SrScZrN3 in Pmmn by r2SCAN -> magnetic moment 0.00 μB/formula unit